## K2Be2Si6O15 (Cmc21)
r2SCAN results
average QTAIM atomic volume of K: 19.9 Å3
average QTAIM atomic volume of Be: 1.3 Å3
average QTAIM atomic volume of Si: 2.8 Å3
average QTAIM atomic volume of O: 17.5 Å3